Simulation summary

| Compound | Symmetry | Theory | Distance to the next valence band [eV] |
|---|---|---|---|
| MoSeS | P-3m1 | r2SCAN+rVV10 | 0.52 |
| RbBaGaF6 | No. 163 | r2SCAN meta-GGA | 0.00 |
| Ra3CaPb2O6 | No. 164 | r2SCAN meta-GGA | 0.12 |
| YAl7N8 | No. 8 | r2SCAN meta-GGA | 0.15 |
| RbGa(SeO4)2 | No. 147 | r2SCAN meta-GGA | 0.00 |
| KHg(CN)2Cl·H2O | No. 62 | r2SCAN+rVV10 | 0.00 |
| C2H6AlBr3Te | No. 57 | r2SCAN+rVV10 | 0.00 |
| K2CeI4Cl2 | No. 12 | r2SCAN+rVV10 | 0.25 |
| C19H14N4OS | P-1 | r2SCAN+rVV10 | 0.01 |
| RhVO4 | No. 109 | r2SCAN meta-GGA | 0.64 |
| Ba2AlSbO6 | No. 225 | r2SCAN meta-GGA | 0.00 |
| BaNi(PO4)2 | C2/m | r2SCAN+U | 0.01 |
| C2H6Se2 | Fdd2 | r2SCAN+rVV10 | 0.00 |
| CsLaSnI6 | No. 149 | r2SCAN+rVV10 | 0.75 |
| TlAl3S5 | No. 12 | r2SCAN meta-GGA | 0.18 |
| Cs2AgYF6 | No. 225 | r2SCAN meta-GGA | 0.00 |